Simulation summary

| Formula | Space group | Theory | Remark | Result |
|---|---|---|---|---|
| monoclinic Al<sub>4</sub>PN<sub>2</sub>Sb | Pm | LDA | - | volume of the unit cell 121.4 Å³; number of formula units Z 1; volume per atom 15.17 Å³ |
| hexagonal ordered Si<sub>0.5</sub>Sn<sub>0.5</sub> | P6<sub>3</sub>/mmc | PET-OMat-S (machine-learned potential) | - | cell volume 93.36 Å³; number of atoms in the cell 4; volume per atom 23.34 Å³ |
| SrLaAg2Ga2 | P-3m1 | HSE12 | doubtful: it relaxed to a cell whose proportions differ from the given one's by over 8% | cell volume V (6 atoms) 152.4 Å³; volume per atom 25.41 Å³ |
| cubic Si<sub>3</sub>P<sub>4</sub> | I-43d | PBE+D3(BJ) | - | unit cell volume 499.5 Å³; number of atoms in the cell 28; volume per atom 17.84 Å³ |
| tetragonal Y<sub>2</sub>NiAl<sub>4</sub>Ge<sub>2</sub> | I4/mmm | r2SCAN | - | cell volume V (18 atoms) 329.2 Å³; volume per atom 18.29 Å³ |
| La17Al4V9N33 | F-43m | r2SCAN | - | conventional cell volume 3838 Å³; number of formula units Z 4 |
| tetragonal Rb<sub>2</sub>NiO<sub>2</sub> | I4/mmm | r²SCAN+U | - | unit cell volume (Z = 2) 225.9 Å³ |
| half-Heusler ScPdSb | - | r²SCAN+rVV10 | - | volume of the unit cell (Z = 4) 252.4 Å³ |
| bcc Ag | - | PBEsol | - | unit-cell volume (2 atoms) 33.52 Å³ |
| half-Heusler TaFeSb | - | r2SCAN | - | unit cell volume (Z = 4) 206.8 Å³ |
| NbRh2Cu | Fm-3m | LDA | - | unit cell volume 219.8 Å³; number of formula units Z 4; volume per atom 13.74 Å³ |
| hexagonal In<sub>2</sub>SeS | P-6m2 | r²SCAN+D4 | - | cell volume V 226.3 Å³; number of formula units Z 2; volume per atom 28.29 Å³ |
| orthorhombic HfNb<sub>2</sub>C<sub>2</sub> | Immm | HSE06 | - | volume of the unit cell (Z = 2) 137.5 Å³; volume per atom 13.75 Å³ |
| κ-carbide Fe<sub>3</sub>AlC | - | PBEsol | - | unit cell volume 50.35 Å³; number of atoms in the cell 5 |
| hexagonal CsRbMn<sub>2</sub>Br<sub>6</sub> | P-6m2 | PBEsol | not the ground state | volume of the conventional unit cell 309.1 Å³; number of formula units Z 1; volume per atom 30.91 Å³ |
| cubic NbN | Fm-3m | r2SCAN | - | unit cell volume (Z = 4) 85.84 Å³ |
| EuZn2Ge2 | P4/nmm | PBE | - | unit cell volume 200.4 Å³; number of formula units Z 2 |
| cubic Re<sub>2</sub>CoGa | F-43m | OFR2 | - | unit cell volume (Z = 4) 215.7 Å³; volume per atom 13.48 Å³ |
| ZrVMo2 | P2/m | PET-OMat-S (machine-learned potential) | - | cell volume (Z = 1) 66.24 Å³ |
| trigonal NbWVO<sub>9</sub> | P3m1 | PET-OMat-S (machine-learned potential) | - | unit cell volume 174.0 Å³; number of atoms in the cell 12 |
| monoclinic LuScTa<sub>2</sub>Se<sub>8</sub> | Cm | PET-MAD-S 1.6 (machine-learned potential) | - | unit cell volume 651.7 Å³; number of formula units Z 2 |
| monoclinic Sc<sub>3</sub>NiB<sub>2</sub>C<sub>2</sub> | C2/m | PBE | - | unit cell volume 387.5 Å³; number of formula units Z 4 |
| monoclinic Li<sub>3</sub>(CN<sub>2</sub>)(N<sub>3</sub>) | Cm | r2SCAN | - | conventional cell volume 210.4 Å³; number of formula units Z 2 |
| InGa3P2Sb2 | P-4m2 | PBEsol | - | unit cell volume 203.9 Å³; number of formula units Z 1 |
| monoclinic Y<sub>2</sub>In<sub>2</sub>Se<sub>3</sub>S<sub>3</sub> | Cm | PET-OMat-S+D3(BJ) (machine-learned potential) | - | cell volume V (20 atoms) 532.3 Å³; volume per atom 26.62 Å³ |
| Cs2GeF6 | Fm-3m | r2SCAN | - | volume of the conventional unit cell (36 atoms) 723.2 Å³; volume per atom 20.09 Å³ |
| trigonal Ba<sub>5</sub>Nb<sub>4</sub>O<sub>15</sub> | P-3m1 | LDA | - | unit-cell volume 328.1 Å³; number of atoms in the cell 24 |
| cubic perovskite CsSnI<sub>3</sub> | - | PBEsol | - | unit cell volume 233.5 Å³; number of formula units Z 1 |
| tetragonal TiNiPt<sub>5</sub> | P4/mmm | r2SCAN | - | volume of the unit cell (Z = 1) 108.2 Å³ |
| rhombohedral Sr<sub>2</sub>Pt<sub>6</sub>Si | R-3m | r2SCAN | - | unit cell volume (hexagonal axes) 500.3 Å³; number of atoms in the cell 27 |
| monoclinic HfSeS<sub>4</sub> | P2/m | rev-vdW-DF2 | - | unit cell volume 130.6 Å³; number of formula units Z 1 |
| tetragonal KSb | P4<sub>2</sub> | r²SCAN+rVV10 | - | unit cell volume (16 atoms) 606.6 Å³ |